## monoclinic CsBa3V7RuAs8 (space group C2), double counting: fixed, bands: pbesol, kelvin: 600
PBEsol+DMFT at 600 K with a fixed double counting results
magnetic-ion PDOS normalized to the total DOS at the poorer DMFT gap edge (0 when the gap is absent or determined by a wide band): 0.00 %

## tetragonal ScVN2 (space group I41/amd)
PBEsol+DMFT at 600 K results
magnetic-ion PDOS normalized to the total DOS at the poorer DMFT gap edge (0 when the gap is absent or determined by a wide band): 0.00 %

## orthorhombic LiV2N3 (space group Cmcm)
PBEsol+DMFT at 600 K results
magnetic-ion PDOS normalized to the total DOS at the poorer DMFT gap edge (0 when the gap is absent or determined by a wide band): 0.00 %

## hexagonal LuMnC2 (space group P63/mmc), double counting: fixed, bands: r2scan, kelvin: 600
r²SCAN+DMFT at 600 K with a fixed double counting results
magnetic-ion PDOS normalized to the total DOS at the poorer DMFT gap edge (0 when the gap is absent or determined by a wide band): 0.00 %

## orthorhombic Pd9Te (space group Cmmm), u: 9.0, double counting: fixed, bands: pbesol, kelvin: 600
PBEsol+DMFT at 600 K with U = 9 eV and a fixed double counting results
magnetic-ion PDOS normalized to the total DOS at the poorer DMFT gap edge (0 when the gap is absent or determined by a wide band): 0.00 %

## tetragonal MgFePt6 (space group P4/mmm), u: 5.6, double counting: fixed, bands: pbesol, kelvin: 600
PBEsol+DMFT at 600 K with U = 5.6 eV and a fixed double counting results
magnetic-ion PDOS normalized to the total DOS at the poorer DMFT gap edge (0 when the gap is absent or determined by a wide band): 0.00 %

## hexagonal Zr2FeN (space group P63/mmc), double counting: fixed, bands: pbesol, kelvin: 600
PBEsol+DMFT at 600 K with a fixed double counting results
magnetic-ion PDOS normalized to the total DOS at the poorer DMFT gap edge (0 when the gap is absent or determined by a wide band): 0.00 %

## trigonal ZrNbMn3Si (space group P-3m1), double counting: fixed, bands: r2scan, kelvin: 600
r²SCAN+DMFT at 600 K with a fixed double counting results
magnetic-ion PDOS normalized to the total DOS at the poorer DMFT gap edge (0 when the gap is absent or determined by a wide band): 0.00 %

## triclinic La2Fe2GaGe3 (space group P1), u: 5.4, j: 0.68, double counting: fixed, bands: r2scan, kelvin: 500
r²SCAN+DMFT at 500 K with U = 5.4 eV, J = 0.68 eV and a fixed double counting results
magnetic-ion PDOS normalized to the total DOS at the poorer DMFT gap edge (0 when the gap is absent or determined by a wide band): 0.00 %

## cubic MgAlV4O8 (space group F-43m), double counting: following, kelvin: 600
r²SCAN+DMFT at 600 K results
magnetic-ion PDOS normalized to the total DOS at the poorer DMFT gap edge (0 when the gap is absent or determined by a wide band): 0.00 %

## tetragonal Ti6Ga2N (space group P4/mmm)
r²SCAN+DMFT at 600 K with a fixed double counting results
magnetic-ion PDOS normalized to the total DOS at the poorer DMFT gap edge (0 when the gap is absent or determined by a wide band): 0.00 %

## tetragonal La3Cr2N6 (space group I4/mmm), double counting: following, bands: pbesol, kelvin: 600
PBEsol+DMFT at 600 K results
magnetic-ion PDOS normalized to the total DOS at the poorer DMFT gap edge (0 when the gap is absent or determined by a wide band): 0.00 %

## TiFe4ZnSi2 (space group P4/mmm), double counting: fixed, bands: pbesol, kelvin: 600
PBEsol+DMFT at 600 K with a fixed double counting results
magnetic-ion PDOS normalized to the total DOS at the poorer DMFT gap edge (0 when the gap is absent or determined by a wide band): 0.00 %

## cubic CoN (space group F-43m), double counting: fixed, bands: pbesol, kelvin: 600
PBEsol+DMFT at 600 K with a fixed double counting results
magnetic-ion PDOS normalized to the total DOS at the poorer DMFT gap edge (0 when the gap is absent or determined by a wide band): 0.00 %

## CoSn-type FeSn
r²SCAN+DMFT at 600 K with a fixed double counting results
magnetic-ion PDOS normalized to the total DOS at the poorer DMFT gap edge (0 when the gap is absent or determined by a wide band): 0.00 %
DMFT average long-lived local moment per Fe atom: 1.53 Bohr magnetons

## rhombohedral Fe8Al3 (space group R-3m)
PBEsol+DMFT at 600 K with a fixed double counting results
magnetic-ion PDOS normalized to the total DOS at the poorer DMFT gap edge (0 when the gap is absent or determined by a wide band): 0.00 %
DMFT average long-lived local moment per Fe atom: 1.54 Bohr magnetons

## orthorhombic Ti3InO (space group Cmcm)
r²SCAN+DMFT at 600 K with a fixed double counting results
magnetic-ion PDOS normalized to the total DOS at the poorer DMFT gap edge (0 when the gap is absent or determined by a wide band): 0.00 %

## rhombohedral HfV(BO3)2 (space group R-3), double counting: following, bands: r2scan, kelvin: 600
r²SCAN+DMFT at 600 K results
magnetic-ion PDOS normalized to the total DOS at the poorer DMFT gap edge (0 when the gap is absent or determined by a wide band): 4 %

## orthorhombic NbRuSi (space group Ima2)
PBEsol+DMFT at 600 K with a fixed double counting results
magnetic-ion PDOS normalized to the total DOS at the poorer DMFT gap edge (0 when the gap is absent or determined by a wide band): 0.00 %

## tetragonal FePd2Cu (space group P4/mmm), double counting: fixed, kelvin: 600
r²SCAN+DMFT at 600 K with a fixed double counting results
magnetic-ion PDOS normalized to the total DOS at the poorer DMFT gap edge (0 when the gap is absent or determined by a wide band): 0.00 %

## orthorhombic V4Pd3Cu (space group C222), double counting: fixed, bands: pbesol, kelvin: 600
PBEsol+DMFT at 600 K with a fixed double counting results
magnetic-ion PDOS normalized to the total DOS at the poorer DMFT gap edge (0 when the gap is absent or determined by a wide band): 0.00 %

## orthorhombic Fe2CoSn3 (space group Cmmm), double counting: fixed, kelvin: 600
r²SCAN+DMFT at 600 K with a fixed double counting results
magnetic-ion PDOS normalized to the total DOS at the poorer DMFT gap edge (0 when the gap is absent or determined by a wide band): 0.00 %

## orthorhombic WFeSi (space group Pnma), double counting: fixed, bands: pbesol, kelvin: 600
PBEsol+DMFT at 600 K with a fixed double counting results
magnetic-ion PDOS normalized to the total DOS at the poorer DMFT gap edge (0 when the gap is absent or determined by a wide band): 0.00 %

## hexagonal LaNiP (space group P63/mmc)
PBEsol+DMFT at 600 K with a fixed double counting results
magnetic-ion PDOS normalized to the total DOS at the poorer DMFT gap edge (0 when the gap is absent or determined by a wide band): 0.00 %